Simulation summary

## Ag (100) [Fm-3m]/ThCu2P2 (0001) [P-3m1] stack
r2SCAN+rVV10 results
remark: this method failed a lab check: work of separation
work of separation W_sep: 1.50 J/m2